DFT results

r²SCAN predicts that TaK₄Se₄F in No. 215 has a unit cell volume of 329.3 Å³ and a number of atoms in the cell of 10.